Simulation summary

formula	symmetry	functional	interstitial electron count per f.u.
Y7Sc	Fm-3m	r²SCAN	0.64